DFT results

Calculations on KAmHfZrO6 (Cm) with r²SCAN yield an n-type DOS effective mass of 16 m_0, a 300 K effective density of conduction-band states NC of 1.6e+21 per cm³, an energy separation to the next conduction band of the same spin of 2.21 eV, a ΔE from CBM to opposite-spin CBM of 2.23 eV, a mh* of 11 m_0 and a density-of-states mass md* for holes of 9.8 m_0.
With r²SCAN, we obtain for NdAg2Ge2 (I4/mmm) an EFG Vzz (Ag) of -3.28 ×10²¹ V/m², an asymmetry parameter of the electric field gradient at Ag of 0.00, an EFG Vzz (Ge) of 5.17 ×10²¹ V/m², an asymmetry parameter of the electric field gradient at Ge of 0.00, a Ge quadrupolar coupling constant CQ (absolute value) of 24.5 MHz and a maximum germanium nuclear quadrupole resonance (NQR) frequency of 4.08 MHz.